Computed values

ordered In$_{0.4}$Al$_{0.6}$As$_{0.4}$Sb$_{0.6}$ (R3m) by TASK → hole mass (harmonic mean over directions) 0.200 m_e
CaRh$_3$Cu$_2$ (P6/mmm) by DFT-r2SCAN → Neel temperature 261 K, mean field temperature 348 K, Curie Weiss temperature 245 K, magnon bandwidth 537 meV, fastest magnon speed 57 km/s